First-principles data

Na4BeH6 (space group Cc) / r2SCAN / cell volume V 620.0 Å³ / number of atoms in the cell 44 / volume per atom 14.09 Å³
Cd3SbCl3 (space group Pm) / PET-OMat-S (machine-learned potential) / cell volume V (7 atoms) 257.8 Å³
Si3O4N2H2 (space group I-42d) / r2SCAN+rVV10 / cell volume V 513.9 Å³ / number of atoms in the cell 44
Nb5Pt (space group C2/m) / PET-OMat-S (machine-learned potential) / cell volume V 213.9 Å³ / number of atoms in the cell 12
LaNi2SnP (space group P4/nmm) / SevenNet-0 (machine-learned potential) / cell volume V 182.8 Å³ / number of atoms in the cell 10 / volume per atom 18.28 Å³
Zr8Pt2InGa5 (space group I4/mmm) / HSE06 / cell volume V 604.1 Å³ / number of formula units Z 2 / volume per atom 18.88 Å³
NiZn2Si (space group I-4m2) / r2SCAN / cell volume V 100.3 Å³ / number of formula units Z 2
WCuSi2 (space group C2/m) / r2SCAN / cell volume V (Z = 24) 1242 Å³